Calculated properties

scandium tantalate [P21/c, monoclinic], for T = 600 K
functional: r2SCAN
frequency below which heat is carried (50%): 86 cm-1
frequency below which heat is carried (90%): 261 cm-1

thorium nitride iodide [P4/nmm, tetragonal], for T = 600 K
functional: r2SCAN+rVV10
frequency below which heat is carried (50%): 62 cm-1
frequency below which heat is carried (90%): 430 cm-1

yttrium disulfide [C2/m, monoclinic], for T = 600 K
functional: r2SCAN
frequency below which heat is carried (50%): 70 cm-1
frequency below which heat is carried (90%): 156 cm-1

B2 FeCo [Pm-3m], at 300 K
functional: r2SCAN
frequency below which heat is carried (50%): 190 cm-1
frequency below which heat is carried (90%): 248 cm-1

K4IrO4 [C2/m, monoclinic], for T = 300 K
functional: r2SCAN
frequency below which heat is carried (50%): 49 cm-1
frequency below which heat is carried (90%): 164 cm-1

RhPTe [Pbca, orthorhombic], for T = 600 K
functional: r2SCAN
frequency below which heat is carried (50%): 76 cm-1
frequency below which heat is carried (90%): 121 cm-1

BaSr2CaSe4 [P2/m, monoclinic], for T = 600 K
functional: r2SCAN+rVV10
frequency below which heat is carried (50%): 48 cm-1
frequency below which heat is carried (90%): 95 cm-1

BaHo2PdO5 [P4/mbm, tetragonal], for T = 600 K
functional: r2SCAN
frequency below which heat is carried (50%): 64 cm-1
frequency below which heat is carried (90%): 384 cm-1

RbInTe2 [I4/mcm, tetragonal], for T = 300 K
functional: r2SCAN+rVV10
frequency below which heat is carried (50%): 33 cm-1
frequency below which heat is carried (90%): 81 cm-1

BaMnRhO6 [P312, trigonal], for T = 600 K
functional: r2SCAN
frequency below which heat is carried (50%): 68 cm-1
frequency below which heat is carried (90%): 293 cm-1

Mo3Te4 [R-3, rhombohedral], for T = 300 K
functional: r2SCAN
frequency below which heat is carried (50%): 23 cm-1
frequency below which heat is carried (90%): 46 cm-1

Mg2HgZnS4 [I-42m, tetragonal], for T = 300 K
functional: r2SCAN
frequency below which heat is carried (50%): 31 cm-1
frequency below which heat is carried (90%): 144 cm-1

CuAl2CrTi2S8 [Cm, monoclinic], for T = 600 K
functional: r2SCAN
frequency below which heat is carried (50%): 52 cm-1
frequency below which heat is carried (90%): 98 cm-1

SrCaMgAsP [Cmc21, orthorhombic], for T = 600 K
functional: r2SCAN+rVV10
frequency below which heat is carried (50%): 50 cm-1
frequency below which heat is carried (90%): 158 cm-1

rhabdophane-type neodymium phosphate, for T = 300 K
functional: r2SCAN
frequency below which heat is carried (50%): 58 cm-1
frequency below which heat is carried (90%): 162 cm-1

magnesium thiogallate [R-3m, rhombohedral], for T = 600 K
functional: r2SCAN+rVV10
frequency below which heat is carried (50%): 77 cm-1
frequency below which heat is carried (90%): 133 cm-1